Calculations on monoclinic LaCd2SbO6 (#7) with DFT (r2SCAN) yield a volume of the conventional unit cell (Z = 2) of 267.8 Å³ and a volume per atom of 13.39 Å³.